Computed values

tetragonal BiMgBaF in P4/nmm, +1% biaxial strain in the (001) plane | PBEsol | strain energy Es: 1.029 meV per atom | mean in-plane stress (negative in compression): 0.625 GPa
8H-zinc sulfide, +1.6% biaxial strain in the (11-20) plane | PBEsol | strain energy Es: 4.253 meV per atom | mean in-plane stress (negative in compression): 2.209 GPa
Si3Ge2Sn in I-4m2, -3.6% uniaxial strain along [001] | PET-MAD-S 1.6 (machine-learned potential) | strain energy Es: 7.388 meV per atom | σ_uniaxial (tensile > 0): -2.770 GPa
GaAl3PAs3 in Amm2, -1.5% biaxial strain in the (001) plane | PBEsol | strain energy Es: 3.737 meV per atom | mean in-plane stress (negative in compression): -1.794 GPa
chalcopyrite copper indium diselenide in I-42d, +2.4% biaxial strain in the (110) plane | LDA | strain energy Es: 9.267 meV per atom | mean in-plane stress (negative in compression): 2.607 GPa
tetragonal Bi2Na2O2SSe in P4mm, +1.5% uniaxial strain along [001], other dimensions held | r2SCAN | strain energy Es: 1.258 meV per atom | σ_uniaxial (tensile > 0): 1.391 GPa
trigonal AlIn3NAs3 in P3m1, -1.2% biaxial strain in the (0001) plane | HSE06 | strain energy Es: 3.052 meV per atom | mean in-plane stress (negative in compression): -1.578 GPa
MgSbO2F in P21/m, +2% uniaxial strain along [001], other dimensions held | vdW-DF | strain energy Es: 2.037 meV per atom | σ_uniaxial (tensile > 0): 2.092 GPa